Simulation summary

Formula & Space group & Theory & Result \\
\hline
monoclinic LaPd₃Au₉ & C2/m, #12 & r²SCAN & imaginary part of the dielectric constant due to interband transitions at 0.5 eV 64; imaginary part of the dielectric constant due to interband transitions at 0.75 eV 46; imaginary part of the dielectric constant due to interband transitions at 1 eV 33; imaginary part of the dielectric constant due to interband transitions at 1.25 eV 25; imaginary part of the dielectric constant due to interband transitions at 1.5 eV 19; imaginary part of the dielectric constant due to interband transitions at 2 eV 19 \\
tetragonal La₂CoIn & P4/mmm, #123 & r²SCAN & imaginary part of the dielectric constant due to interband transitions at 3 eV 12; imaginary part of the dielectric constant due to interband transitions at 5 eV 5.8 \\
Rh5Sn3 & Pbam & r²SCAN & imaginary part of the dielectric constant due to interband transitions at 3 eV 11; imaginary part of the dielectric constant due to interband transitions at 5 eV 8.4 \\
hexagonal Zr₃Pd₂ZnAl₃ & P6̄2m, #189 & r²SCAN & imaginary part of the dielectric constant due to interband transitions at 3 eV 13; imaginary part of the dielectric constant due to interband transitions at 5 eV 9.6 \\
CaPtAuAl5 & Imm2 & r²SCAN & imaginary part of the dielectric constant due to interband transitions at 0.5 eV 29; imaginary part of the dielectric constant due to interband transitions at 0.75 eV 23; imaginary part of the dielectric constant due to interband transitions at 1 eV 27; imaginary part of the dielectric constant due to interband transitions at 1.25 eV 28; imaginary part of the dielectric constant due to interband transitions at 1.5 eV 27; imaginary part of the dielectric constant due to interband transitions at 2 eV 22 \\
orthorhombic CaLa₂PdIn₃Ge₂ & Amm2, #38 & r²SCAN & imaginary part of the dielectric constant due to interband transitions at 3 eV 14; imaginary part of the dielectric constant due to interband transitions at 5 eV 7.0 \\
Sc8As3PSe4 & R-3m & r²SCAN & imaginary part of the dielectric constant due to interband transitions at 3 eV 7.9; imaginary part of the dielectric constant due to interband transitions at 5 eV 10 \\
Sc4CS2 & Cmmm & r²SCAN & imaginary part of the dielectric constant due to interband transitions at 3 eV 7.2; imaginary part of the dielectric constant due to interband transitions at 5 eV 6.5 \\
monoclinic Ca₃ScHf₂As₆ & C2/m, #12 & r²SCAN & imaginary part of the dielectric constant due to interband transitions at 3 eV 5.7; imaginary part of the dielectric constant due to interband transitions at 5 eV 11 \\
tetragonal SrCu₂Al₂ & I4/mmm, #139 & r²SCAN & imaginary part of the dielectric constant due to interband transitions at 3 eV 7.5; imaginary part of the dielectric constant due to interband transitions at 5 eV 4.5 \\
CsBeP & P4/nmm & r²SCAN+rVV10 & imaginary part of the dielectric constant due to interband transitions at 3 eV 2.8; imaginary part of the dielectric constant due to interband transitions at 5 eV 6.6 \\
monoclinic Ta₂BeP & P2₁/m, #11 & r²SCAN & imaginary part of the dielectric constant due to interband transitions at 0.5 eV 64; imaginary part of the dielectric constant due to interband transitions at 0.75 eV 32; imaginary part of the dielectric constant due to interband transitions at 1 eV 28; imaginary part of the dielectric constant due to interband transitions at 1.25 eV 28; imaginary part of the dielectric constant due to interband transitions at 1.5 eV 22; imaginary part of the dielectric constant due to interband transitions at 2 eV 20 \\